[DFT-r2SCAN] Au4Y3Si4 in Immm: ρλ along the worst axis = 70.8 ×10⁻¹⁶ Ω m²
[DD-RSH-CAM with spin-orbit coupling] NbOF in P63mc: computed energy by which the lowest direct gap exceeds the band gap with the DD-RSH-CAM functional = 0.00 eV
[DFT-PBEsol] CuNi3Ge3Si in Pm: cell volume per atom = 13.2 Å³ per atom
[r2SCAN+rVV10 shifted to the HSE06 gap] HgZnSeS in R3m: index of refraction at 589 nm for light polarized perpendicular to the c-axis = 2.77, n (E ∥ c, λ = 589 nm) = 2.93
[DFT (LDA)] VWC2 in R-3m: computed Eg = 0.00 eV
[DFT-r2SCAN] TaZrC in C2/m (remark: elastically unstable): stiffness matrix element C44 = 58.6 GPa, stiffness matrix element C55 = 116 GPa, stiffness matrix element C66 = 81.8 GPa, stiffness matrix element C15 = 23.8 GPa, stiffness matrix element C25 = -11.6 GPa, stiffness matrix element C35 = -42.7 GPa
[DFT-r2SCAN] Rh2ZnTe in R-3m, (11-23) surface: specific surface energy = 0.99 J m⁻²
[r2SCAN+rVV10 shifted to the HSE06 gap] Ba5Sb2 in C2/c: computed absorption onset relative to the band gap = 0.04 eV, energy at which direct absorption first reaches 10 per micrometre = 0.59 eV, direct absorption coefficient at 589 nm = 26 per μm, ideal solar cell efficiency η (thickness L = 0.5 μm, direct absorption) = 0.8 %
[r2SCAN+U and HSE06] PdVO4 in I41md (remark: signs depend on the cell's orientation): piezoelectric matrix element e15 (stress-charge form) = 0.13 C/m², piezoelectric matrix element e31 (stress-charge form) = -0.34 C/m², piezoelectric matrix element e33 (stress-charge form) = 0.48 C/m²
[r2SCAN+U] Na3CoCO7P in P21: average QTAIM charge of Na = 0.89 e, average QTAIM charge of Co = 1.45 e, average QTAIM charge of C = 2.34 e, average QTAIM charge of P = 3.87 e, average QTAIM charge of O = -1.48 e
[DFT-r2SCAN] TlLi3Cl6 in R3: electron band mass = 1.50 mₑ
[r2SCAN+rVV10] CrTeSe in C2/m: ωp = 3.34 eV, rms band velocity at the Fermi level = 4.57 ×10⁵ m/s, resistivity–mean free path product (ρλ) = 21.8 ×10⁻¹⁶ Ω m², lowest Drude plasma frequency = 2.65 eV, largest principal plasma frequency = 4.09 eV, resistivity–mean free path product along the best axis = 14.5 ×10⁻¹⁶ Ω m²